DFT results

Q: What does r2SCAN give for ZnSr$_2$Si$_3$ (space group Fmmm)?
A: The color coordinate L* is 63, the CIELAB red-green coordinate a* is -1, the colour coordinate b* is -15 and the metric chroma C*$_{ab}$ is 15.

Task: estimate the HSE06 result for the (011) surface of K4P2S6·4H2O (space group P21/c) (ending in H over O, from the bulk band edges).
Answer: E$_{vac}$ − E$_{VBM}$ 4.9 eV

Task: estimate the HSE06 result for SbBO4 (space group I41/amd).
Answer: calculated band gap E$_g$ 3.5 eV

Task: estimate the PBEsol result for Bi$_2$Si$_3$O$_9$ (space group P6$_3$/m) ((10$\bar{1}$0) in-plane biaxial strain of +1.5%).
Answer: V/N 14 Å^3/atom

Q: What does PBEsol give for beta-Mg2P2O7 (space group C2/m)?
A: The heat of formation is -2.7 eV per atom.

Q: What does r2SCAN give for CuTa$_2$C (space group R$\bar{3}$m)?
A: The calculated band gap E$_g$ is 0.0 eV.

Task: estimate the r²SCAN+rVV10 result for Sc$_2$Ni$_2$Te$_5$ (space group Cm).
Answer: magnetic moment 0.0 μB per atom

Q: What does r2SCAN give for ZrCuAgSe$_3$ (space group Cmcm)?
A: The electric field gradient V$_{zz}$ at Ag is -1.84 ×10²¹ V/m², the EFG asymmetry parameter η at the Ag site is 0.87, the electric field gradient V$_{zz}$ at Cu is -0.46 ×10²¹ V/m², the EFG asymmetry parameter η at the Cu site is 0.78, the Cu quadrupolar coupling constant C$_Q$ (absolute value) is 2.46 MHz and the highest NQR transition frequency for Cu is 1.35 MHz.